Zn3SeS2 [Cc] was studied in r2SCAN, where its lattice thermal conductivity along a at 300 K by the Boltzmann equation in r2SCAN equals 18.89 W/(m K), its lattice thermal conductivity along b at 300 K by the Boltzmann equation in r2SCAN equals 16.52 W/(m K), its lattice thermal conductivity along c at 300 K by the Boltzmann equation in r2SCAN equals 18.71 W/(m K), its free path beyond which half of the heat is carried at 300 K by the Boltzmann equation in r2SCAN equals 223.0 nm, its mean lattice thermal conductivity with one isotope of each element at 300 K by the Boltzmann equation in r2SCAN equals 18.80 W/(m K) and its share of the heat-carrying phonons' scattering that is by four-phonon collisions at 300 K by the Boltzmann equation in r2SCAN equals 15.0 %.
ReCo3 [P63/mmc] was studied in PBEsol, where its computed band gap equals 0.00 eV.
An Al-on-Bi antisite in rhombohedral BiAlO₃ (in the growth that favours it most) was studied in r2SCAN with HSE06 band edges (remark: further charges may be stable), where its formation energy with Fermi level in mid gap equals 2.79 eV.
N on As's site in B6As [R-3m] was studied in r2SCAN with HSE06 band edges, where its emission width at 300 K (hole capture at charge -1) equals 0.48 eV.
Co1 Mn4 Ta5 [P4/mmm, No. 123] was studied in PBEsol (remark: doubtful: two programs disagree under PBEsol), where its density of states within about 0.2 eV of the Fermi level equals 0.411 states/eV per atom and its largest spin moment on one atom equals 1.220 μB.
Within r2SCAN, Ca1 Cu2 O4 [Pmna, No. 53] is found to have a mean Bader charge (Ca) of 1.63 e, a mean Bader charge (Cu) of 1.26 e and a mean Bader charge (O) of -1.04 e.
F1 Rb3 S1 [P4/mbm, No. 127] was studied in r2SCAN+rVV10, where its field gradient Vzz (S) equals 2.14 ×10²¹ V/m², its field gradient's asymmetry (S) equals 0.39, its quadrupole coupling size (S) equals 3.58 MHz, its highest NQR line (S) equals 1.84 MHz, its field gradient Vzz (F) equals -0.25 ×10²¹ V/m² and its field gradient's asymmetry (F) equals 0.00.
Ag1 Ce1 Sn1 [P6₃mc, No. 186] was studied in r2SCAN, where its mean Bader charge (Ce) equals 1.45 e, its mean Bader charge (Ag) equals -0.68 e and its mean Bader charge (Sn) equals -0.77 e.